Within r2SCAN+rVV10, AgAuCF6 (P1) is found to have a conventional cell volume of 132.7 Å³ and a number of formula units Z of 1. Within r2SCAN+rVV10, Zr2SeS3 (Imm2) is found to have a cell volume of 576.7 Å³ and a number of atoms in the cell of 24. TiNb2Al9 (C2/m) was studied in PET-OMAD-S (machine-learned potential), where its volume of the unit cell equals 375.3 Å³ and its number of formula units Z equals 2. Within PBEsol, La2MnCoSi2 (P-4m2) is found to have a unit cell volume (6 atoms) of 115.8 Å³ and a volume per atom of 19.29 Å³. Within PET-OMat-S (machine-learned potential), Li8Zn (I4/mmm) is found to have a unit cell volume of 328.7 Å³ and a number of formula units Z of 2. CoIrNiSi6 (P3m1) was studied in PBEsol, where its volume of the unit cell equals 122.1 Å³ and its number of formula units Z equals 1. Mg8Mn3O11 (R-3m) was studied in r2SCAN+U, where its cell volume V (hexagonal axes) equals 644.2 Å³ and its number of formula units Z equals 3. InAs3O6 (P21) was studied in HSE06, where its unit-cell volume equals 377.0 Å³ and its number of formula units Z equals 2. Within r2SCAN+U, Ni3MnCl8 (R-3m) is found to have a cell volume V (hexagonal axes) of 766.8 Å³ and a number of formula units Z of 3. Within r2SCAN, Ti5B2Se (I4/mcm) is found to have a cell volume V (32 atoms) of 424.6 Å³. In3BN4 (R-3m) was studied in PBEsol, where its conventional cell volume (hexagonal axes, Z = 3) equals 258.7 Å³. Within PET-OMAD-S (machine-learned potential), MgHg2Zn3Te6 (Cm) is found to have a cell volume of 743.5 Å³ and a number of atoms in the cell of 24. LaGd3Mg2Ni3 (Amm2) was studied in r2SCAN, where its unit cell volume equals 834.8 Å³ and its number of formula units Z equals 4. 1T-NiTe2 was studied in PBEsol, where its unit cell volume equals 65.40 Å³, its number of atoms in the cell equals 3 and its volume per atom equals 21.80 Å³. Within HSE06, SrSn2O5 (Cmcm) is found to have a volume of the conventional unit cell (32 atoms) of 439.0 Å³ and a volume per atom of 13.72 Å³. Within r2SCAN, L12 YPd3 (Pm-3m) is found to have a unit cell volume (4 atoms) of 68.92 Å³ and a volume per atom of 17.23 Å³. BaAgAs (P63/mmc) was studied in TPSS, where its cell volume (Z = 2) equals 166.6 Å³. SrSn3F12 (P-1) was studied in r2SCAN, where its cell volume V equals 560.0 Å³ and its number of formula units Z equals 2. Within PBEsol, Ag2LaYSe4 (P2/m) is found to have a cell volume V (8 atoms) of 190.6 Å³ and a volume per atom of 23.83 Å³. Within PET-OMAD-S+D3(BJ) (machine-learned potential), GaB5N3Sb3 (C2) is found to have a cell volume of 414.0 Å³ and a number of atoms in the cell of 24. Sc2RhTe6 (P-31m) was studied in rev-vdW-DF2, where its volume of the unit cell (9 atoms) equals 253.2 Å³. Within r2SCAN, IrPtAu2 (P-6m2) is found to have a unit-cell volume of 64.53 Å³ and a number of formula units Z of 1. Within CHGNet 0.3.0 (machine-learned potential), rock-salt ScS (Fm-3m) is found to have a unit cell volume (8 atoms) of 142.8 Å³. Within r2SCAN, half-Heusler TiPtGe (F-43m) is found to have a cell volume V of 210.4 Å³ and a number of formula units Z of 4. Within PBE, YTaO4 (C2/m) is found to have a cell volume V of 372.9 Å³ and a number of atoms in the cell of 24. K2Te (Fm-3m) was studied in LDA, where its volume of the conventional unit cell (Z = 4) equals 497.6 Å³ and its volume per atom equals 41.46 Å³. Within r2SCAN, NbPtGe (P-62m) is found to have a unit cell volume (9 atoms) of 145.0 Å³. Within r2SCAN+rVV10, Hf4Pt3NiGe4 (R3m) is found to have a conventional cell volume (hexagonal axes) of 663.2 Å³ and a number of atoms in the cell of 36. Zr2TiCo3Cu6 (Fmmm) was studied in PBEsol, where its unit cell volume (Z = 4) equals 611.5 Å³. Within PET-MAD-S 1.6 (machine-learned potential), Cd5Se2Te3 (R-3m) is found to have a unit cell volume (hexagonal axes) of 781.5 Å³, a number of formula units Z of 3 and a volume per atom of 26.05 Å³. CrAu14Zn (Amm2) was studied in r2SCAN, where its cell volume (32 atoms) equals 552.0 Å³. Within PET-OMat (a learned potential that was trained on PBE), at its own relaxed structure and not DFT's, CrB-type ScSi (Cmcm) is found to have a volume of the unit cell of 145.4 Å³ and a number of atoms in the cell of 8.